Simulation summary

| Formula | Space group | Case | Theory | Result |
|---|---|---|---|---|
| CaCoN(101) | No. 131 | Co termination above Ca and, on the other side, Ca termination above CoN$_2$ | r²SCAN | averaged surface energy E$_{surf}$ 1.45 J m⁻²; average tensile surface stress (τ$_{11}$ + τ$_{22}$)/2 1.8 N/m |
| Tl$_4$HgCl$_4$ | No. 87 | - | r²SCAN+rVV10 | n-type DOS effective mass 3.2 m_0; N$_c$ at 300 K 1.4e+20 cm^-3; energy separation to the next conduction band 0.00 eV; m$_h$* 0.50 m_0; m$_{dh}$* 0.78 m_0; N$_v$ at 300 K 1.7e+19 cm^-3 |
| TbAg2Si2 | I4/mmm | (001) slab, terminated by half a plane of Ag, with Si beneath | r²SCAN | work function 3.6 eV |
| Sc(OH)Br$_2$·5H$_2$O | No. 2 | - | r²SCAN+rVV10 | ΔE$_{hull}$ 0.0 meV atom⁻¹; E$_{coh}$ 3.85 eV per atom; crystal density 2.30 g/cm³ |